Calculated properties

Within DFT-r2SCAN, TiPd5Al4 (P4/mmm) is found to have a volume dependence of the magnetic moment, ∂ln m/∂ln V of 1.87 and a bulk modulus under hydrostatic loading of 167 GPa.

Within r2SCAN+rVV10, TaV2Te6 (C2/m) is found to have a volume dependence of the magnetic moment, ∂ln m/∂ln V of 0.47 and a bulk modulus under hydrostatic loading of 27.8 GPa.